r2SCAN run on Ti₃Fe₄As₄ (Pm) finished: electron occupation of the 4p subshell per arsenic atom = 3.9, centroid of the occupied As 4p PDOS (EF = 0) = -4.40 eV